Simulation summary

strontium copper iridium oxide (Sr3CuIrO6) (C2/c), evaluated at temperature T = 600 K by r2SCAN meta-GGA => phonon frequency at which cumulative κ_lat reaches 50% of the total 62 cm-1, phonon frequency at which cumulative κ_lat reaches 90% of the total 162 cm-1
Ba2Ag2HfSe5 (C2/m), electrons by r2SCAN + SOC (remark: The undoped crystal's own electrons and holes change the coefficient by 10 μV/K or more up to 10¹⁸ per cm³ at 600 K and up to 10¹⁹ at 900 K, and the second set's often at heavier doping and lower temperature too. Those values hang on the gap, and on giving electrons and holes the same relaxation time. r2SCAN usually makes a gap too narrow. HSE06 gives these bands a gap of 0.85 eV) => Seebeck coefficient (1e+18 cm⁻³ doping, 300 K) -450 μV K⁻¹, Seebeck coefficient (1e+19 cm⁻³ doping, 300 K) -258 μV K⁻¹, Seebeck coefficient (1e+20 cm⁻³ doping, 300 K) -103 μV K⁻¹, Seebeck coefficient (1e+21 cm⁻³ doping, 300 K) -18 μV K⁻¹